First-principles data

According to Ziman's formula (on r2SCAN's electron-phonon coupling, with PBEsol's spin-orbit correction), La$_{3}$Sb$_{2}$Te [Immm, No. 71] (spin-orbit: if heavy) has a temperature coefficient of the phonon-limited resistivity at 300 K (r2SCAN, with any spin-orbit correction) of 0.349 % per K.